## Ba2Te3 (space group P-1, #2), hole-type charge carriers
HSE06 with spin–orbit coupling results
Seebeck coefficient S at T = 600 K and doping concentration 1e+18 cm⁻³: 686 uV/K
Seebeck coefficient S at T = 600 K and doping concentration 1e+19 cm⁻³: 488 uV/K
Seebeck coefficient S at T = 600 K and doping concentration 1e+20 cm⁻³: 295 uV/K
Seebeck coefficient S at T = 600 K and doping concentration 1e+21 cm⁻³: 128 uV/K

## GaNbO4 (space group I-4), electrons
HSE06 with spin–orbit coupling results
Seebeck coefficient S at T = 600 K and doping concentration 1e+18 cm⁻³: -655 uV/K
Seebeck coefficient S at T = 600 K and doping concentration 1e+19 cm⁻³: -458 uV/K
Seebeck coefficient S at T = 600 K and doping concentration 1e+20 cm⁻³: -272 uV/K
Seebeck coefficient S at T = 600 K and doping concentration 1e+21 cm⁻³: -122 uV/K

## rock-salt PbSe (space group Fm-3m), electrons
HSE06 with spin–orbit coupling results
Seebeck coefficient S at T = 600 K and doping concentration 1e+18 cm⁻³: -88 uV/K
Seebeck coefficient S at T = 600 K and doping concentration 1e+19 cm⁻³: -188 uV/K
Seebeck coefficient S at T = 600 K and doping concentration 1e+20 cm⁻³: -93 uV/K

## Na2MgB4N4H20 (space group I41/a, #88), n-type conduction
HSE06 with spin–orbit coupling results
Seebeck coefficient S at T = 600 K and doping concentration 1e+18 cm⁻³: -612 uV/K
Seebeck coefficient S at T = 600 K and doping concentration 1e+19 cm⁻³: -414 uV/K
Seebeck coefficient S at T = 600 K and doping concentration 1e+20 cm⁻³: -223 uV/K
Seebeck coefficient S at T = 600 K and doping concentration 1e+21 cm⁻³: -61 uV/K

## Mg3Ta6O11 (space group P-3m1, #164), n-type conduction
HSE06 with spin–orbit coupling results
Seebeck coefficient S at T = 600 K and doping concentration 1e+18 cm⁻³: -707 uV/K
Seebeck coefficient S at T = 600 K and doping concentration 1e+19 cm⁻³: -508 uV/K
Seebeck coefficient S at T = 600 K and doping concentration 1e+20 cm⁻³: -310 uV/K
Seebeck coefficient S at T = 600 K and doping concentration 1e+21 cm⁻³: -116 uV/K

## bismuth indate (space group R3c, #161), n-type conduction
HSE06 with spin–orbit coupling results
Seebeck coefficient S at T = 600 K and doping concentration 1e+18 cm⁻³: -717 uV/K
Seebeck coefficient S at T = 600 K and doping concentration 1e+19 cm⁻³: -519 uV/K
Seebeck coefficient S at T = 600 K and doping concentration 1e+20 cm⁻³: -322 uV/K
Seebeck coefficient S at T = 600 K and doping concentration 1e+21 cm⁻³: -139 uV/K

## BaIn2 (space group Imma), holes
HSE06 with spin–orbit coupling results
Seebeck coefficient S at T = 600 K and doping concentration 1e+18 cm⁻³: 2 uV/K
Seebeck coefficient S at T = 600 K and doping concentration 1e+19 cm⁻³: 2 uV/K
Seebeck coefficient S at T = 600 K and doping concentration 1e+20 cm⁻³: 4 uV/K
Seebeck coefficient S at T = 600 K and doping concentration 1e+21 cm⁻³: 15 uV/K

## HfNb(PO4)3 (space group R3c, #161), hole-type charge carriers
HSE06 with spin–orbit coupling results
remark: The holes are so heavy that they may hop rather than move in bands, which the calculation assumes
Seebeck coefficient S at T = 600 K and doping concentration 1e+18 cm⁻³: 801 uV/K
Seebeck coefficient S at T = 600 K and doping concentration 1e+19 cm⁻³: 603 uV/K
Seebeck coefficient S at T = 600 K and doping concentration 1e+20 cm⁻³: 404 uV/K
Seebeck coefficient S at T = 600 K and doping concentration 1e+21 cm⁻³: 205 uV/K

## silicon phosphide (space group R-3m, #166), hole-type charge carriers
r²SCAN with spin–orbit coupling results
remark: The undoped crystal's own electrons and holes change the coefficient by 10 μV/K or more up to 10¹⁸ per cm³ at 600 K and up to 10¹⁹ at 900 K, and the second set's often at heavier doping and lower temperature too. Those values hang on the gap, and on giving electrons and holes the same relaxation time. r2SCAN usually makes a gap too narrow. HSE06 gives these bands a gap of 1.09 eV
Seebeck coefficient S at T = 600 K and doping concentration 1e+18 cm⁻³: 518 uV/K
Seebeck coefficient S at T = 600 K and doping concentration 1e+19 cm⁻³: 332 uV/K
Seebeck coefficient S at T = 600 K and doping concentration 1e+20 cm⁻³: 147 uV/K

## In2P2O7 (space group P21/c, #14), n-type conduction
HSE06 with spin–orbit coupling results
Seebeck coefficient S at T = 600 K and doping concentration 1e+18 cm⁻³: -651 uV/K
Seebeck coefficient S at T = 600 K and doping concentration 1e+19 cm⁻³: -453 uV/K
Seebeck coefficient S at T = 600 K and doping concentration 1e+20 cm⁻³: -259 uV/K
Seebeck coefficient S at T = 600 K and doping concentration 1e+21 cm⁻³: -88 uV/K

## InSbTe3 (space group R3m, #160), hole-type charge carriers
HSE06 with spin–orbit coupling results
Seebeck coefficient S at T = 600 K and doping concentration 1e+18 cm⁻³: -82 uV/K
Seebeck coefficient S at T = 600 K and doping concentration 1e+19 cm⁻³: 21 uV/K
Seebeck coefficient S at T = 600 K and doping concentration 1e+20 cm⁻³: 121 uV/K
Seebeck coefficient S at T = 600 K and doping concentration 1e+21 cm⁻³: 68 uV/K

## ZnS2O7 (space group P-1), electrons
HSE06 with spin–orbit coupling results
Seebeck coefficient S at T = 600 K and doping concentration 1e+18 cm⁻³: -505 uV/K
Seebeck coefficient S at T = 600 K and doping concentration 1e+19 cm⁻³: -309 uV/K
Seebeck coefficient S at T = 600 K and doping concentration 1e+20 cm⁻³: -133 uV/K

## AgGeF5 (space group C2/c), holes
r²SCAN with spin–orbit coupling results
remark: The holes are so heavy that they may hop rather than move in bands, which the calculation assumes
Seebeck coefficient S at T = 600 K and doping concentration 1e+18 cm⁻³: 884 uV/K
Seebeck coefficient S at T = 600 K and doping concentration 1e+19 cm⁻³: 686 uV/K
Seebeck coefficient S at T = 600 K and doping concentration 1e+20 cm⁻³: 487 uV/K
Seebeck coefficient S at T = 600 K and doping concentration 1e+21 cm⁻³: 287 uV/K

## lanthanum metaphosphate (space group C2221, #20), n-type conduction
r²SCAN with spin–orbit coupling results
remark: The electrons are so heavy that they may hop rather than move in bands, which the calculation assumes
Seebeck coefficient S at T = 600 K and doping concentration 1e+18 cm⁻³: -814 uV/K
Seebeck coefficient S at T = 600 K and doping concentration 1e+19 cm⁻³: -615 uV/K
Seebeck coefficient S at T = 600 K and doping concentration 1e+20 cm⁻³: -417 uV/K
Seebeck coefficient S at T = 600 K and doping concentration 1e+21 cm⁻³: -215 uV/K

## rhodium sulfate (space group R-3, #148), hole-type charge carriers
HSE06 with spin–orbit coupling results
remark: The holes are so heavy that they may hop rather than move in bands, which the calculation assumes
Seebeck coefficient S at T = 600 K and doping concentration 1e+18 cm⁻³: 819 uV/K
Seebeck coefficient S at T = 600 K and doping concentration 1e+19 cm⁻³: 620 uV/K
Seebeck coefficient S at T = 600 K and doping concentration 1e+20 cm⁻³: 422 uV/K
Seebeck coefficient S at T = 600 K and doping concentration 1e+21 cm⁻³: 223 uV/K

## ordered In0.25Ga0.75N (space group P3m1, #156), n-type conduction
HSE06 with spin–orbit coupling results
Seebeck coefficient S at T = 600 K and doping concentration 1e+18 cm⁻³: -360 uV/K
Seebeck coefficient S at T = 600 K and doping concentration 1e+19 cm⁻³: -176 uV/K
Seebeck coefficient S at T = 600 K and doping concentration 1e+20 cm⁻³: -55 uV/K